Q: What does PBE+D3 give for NiB (No. 63)?
A: The unit-cell volume is 62.88 Å³ and the number of atoms in the cell is 8.

Q: What does r2SCAN give for Mg4PdSb (No. 15)?
A: The unit-cell volume is 537.6 Å³, the number of formula units Z is 4 and the volume per atom is 22.40 Å³.

Task: estimate the PET-OMat-S (machine-learned potential) result for MgCdZn3Te5 (No. 160).
Answer: unit-cell volume (hexagonal axes, 30 atoms) 956.1 Å³ and volume per atom 31.87 Å³

Q: What does AM05 give for Hf4N3O (No. 65)?
A: The unit-cell volume is 183.4 Å³ and the number of formula units Z is 2.

Q: What does r²SCAN+SOC give for NaCuHgSiS4 (No. 82)?
A: The unit-cell volume is 342.8 Å³, the number of atoms in the cell is 16 and the volume per atom is 21.42 Å³.

Q: What does PBE give for zinc-blende BeO?
A: The unit-cell volume is 55.74 Å³ and the number of atoms in the cell is 8.

Q: What does PET-OMAD-S (machine-learned potential) give for AuAlS2 (P2/c)?
A: The unit-cell volume is 146.9 Å³, the number of formula units Z is 2 and the volume per atom is 18.37 Å³.

Task: estimate the rVV10 result for C9H5N (No. 2).
Answer: unit-cell volume (30 atoms) 325.3 Å³

Q: What does r2SCAN give for Zr2CoGe2 (No. 12)?
A: The unit-cell volume (Z = 4) is 338.0 Å³.

Task: estimate the PBE result for hexagonal La2O2S (P-3m1).
Answer: unit-cell volume 100.7 Å³ and number of formula units Z 1

Q: What does PBEsol give for Cu4Ti3Al (No. 229)?
A: The unit-cell volume is 220.0 Å³, the number of atoms in the cell is 16 and the volume per atom is 13.75 Å³.

Task: estimate the PBEsol result for Zr2PdSb3 (No. 115).
Answer: unit-cell volume (Z = 1) 130.7 Å³

Q: What does r²SCAN+U give for Hf4V2O13 (Ima2)?
A: The unit-cell volume is 893.8 Å³ and the number of atoms in the cell is 76.

Task: estimate the PBEsol result for RuCuAl3 (No. 107).
Answer: unit-cell volume (10 atoms) 135.1 Å³ and volume per atom 13.51 Å³

Q: What does r2SCAN give for BeCl2 (No. 199)?
A: The unit-cell volume is 8554 Å³ and the number of atoms in the cell is 108.

Task: estimate the r2SCAN result for MgZrPd (No. 189).
Answer: unit-cell volume 170.8 Å³ and number of atoms in the cell 9

Task: estimate the HSE06 result for SrCr2C2 (No. 139).
Answer: unit-cell volume (Z = 2) 147.7 Å³

Task: estimate the TM result for ScPt2Sn (No. 194).
Answer: unit-cell volume (8 atoms) 147.5 Å³

Q: What does MACE-MPA-0 (machine-learned potential) give for La2ScFeO6 (R-3)?
A: The unit-cell volume (hexagonal axes) is 388.9 Å³ and the number of atoms in the cell is 30.

Q: What does r2SCAN give for K2TaNbO6 (No. 44)?
A: The unit-cell volume is 256.9 Å³ and the number of atoms in the cell is 20.

Task: estimate the PBE result for ZrHf2N4 (No. 6).
Answer: unit-cell volume (14 atoms) 226.2 Å³ and volume per atom 16.16 Å³

Q: What does MS1 give for Al4N3P (No. 156)?
A: The unit-cell volume (Z = 1) is 100.4 Å³.

Q: What does PBEsol give for Hf2Se3 (C2/m)?
A: The unit-cell volume is 432.2 Å³ and the number of atoms in the cell is 20.

Q: What does r2SCAN give for CoNi3Cu8 (No. 164)?
A: The unit-cell volume (Z = 1) is 133.7 Å³.